First-principles data

We ran r2SCAN on FeCu4La4BaO13 [P4/m] and found that its volume of the conventional unit cell (23 atoms) is 288.9 Å³.

We ran r²SCAN+D3 on kesterite-type CZTS and found that its cell volume V (Z = 2) is 311.8 Å³ and its volume per atom is 19.49 Å³.